Computed values

r2SCAN run on Ni9ZnAs2 in I4/mmm finished: average atomic basin volume of nickel from Bader analysis = 10.6 Å3, average atomic basin volume of zinc from Bader analysis = 10.4 Å3, average atomic basin volume of arsenic from Bader analysis = 14.1 Å3
r2SCAN run on monoclinic Ca₂ZnGa₂ in C2/m, No. 12 finished: average atomic basin volume of calcium from Bader analysis = 15.3 Å3, average atomic basin volume of zinc from Bader analysis = 22.5 Å3, average atomic basin volume of gallium from Bader analysis = 30.7 Å3